Computed values

Task: estimate the DFT (r2SCAN) result for NbFeRuPt (#47).
Answer: mean Bader charge (Nb) 1.38 e, mean Bader charge (Fe) 0.39 e, mean Bader charge (Ru) -0.54 e and mean Bader charge (Pt) -1.23 e

Q: What does DFT (r2SCAN) give for Sr₂Pd₃Si₅ (#72)?
A: The mean Bader charge (Sr) is 1.36 e, the mean Bader charge (Pd) is -0.93 e and the mean Bader charge (Si) is 0.01 e.

Q: What does DFT (r2SCAN) give for ZrSnTe (#129)?
A: The mean Bader charge (Zr) is 1.53 e, the mean Bader charge (Sn) is -0.53 e and the mean Bader charge (Te) is -0.99 e.

Q: What does r²SCAN+rVV10 give for Cs2CdZrS4 (Fddd)?
A: The mean Bader charge (Cs) is 0.83 e, the mean Bader charge (Cd) is 0.79 e, the mean Bader charge (Zr) is 2.00 e and the mean Bader charge (S) is -1.11 e.

Q: What does DFT (r2SCAN) give for Sc8IrIn2 (Immm)?
A: The mean Bader charge (Sc) is 1.17 e, the mean Bader charge (Ir) is -3.92 e and the mean Bader charge (In) is -2.72 e.

Q: What does DFT (r2SCAN) give for Na₂B₂₉ (#44)?
A: The mean Bader charge (Na) is 0.86 e and the mean Bader charge (B) is -0.06 e.

Task: estimate the DFT (r2SCAN) result for CaLa₂S₂F₄ (#139).
Answer: mean Bader charge (Ca) 1.71 e, mean Bader charge (La) 2.09 e, mean Bader charge (S) -1.26 e and mean Bader charge (F) -0.84 e

Task: estimate the DFT (r2SCAN) result for YGeSb (#63).
Answer: mean Bader charge (Y) 1.66 e, mean Bader charge (Ge) -1.06 e and mean Bader charge (Sb) -0.60 e